isotropic Eliashberg theory in r²SCAN run on zirconium nitride Zr₄N₃ (I4/mmm, No. 139) finished: superconducting temperature by isotropic Eliashberg theory = 7.6 K
isotropic Eliashberg theory in r²SCAN run on scandium magnesium carbide Sc₃MgC₄ (Immm, No. 71), spin-orbit: if heavy finished: superconducting temperature by isotropic Eliashberg theory = 0.1 K
isotropic Eliashberg theory in r²SCAN run on scandium zirconium nitride Sc₄ZrN₅ (Immm, No. 71) finished: superconducting temperature by isotropic Eliashberg theory = 0.0 K